First-principles data

## Ta2N (P-31m), +1.2% uniaxial strain along [1-100]
hybrid DFT (HSE06) results
theoretical Eg: 0.0 eV
experimental value: unstrained Ta2N (phase not stated): band gap 0 eV (metallic, no gap)